r²SCAN run on Mn2BaP2 (I4/mmm), at 300 kelvin finished: frequency at 50% cumulative lattice thermal conductivity = 62 cm-1, frequency at 90% cumulative lattice thermal conductivity = 158 cm-1
r²SCAN run on GaZnPS (R3m), at 600 kelvin finished: frequency at 50% cumulative lattice thermal conductivity = 50 cm-1, frequency at 90% cumulative lattice thermal conductivity = 113 cm-1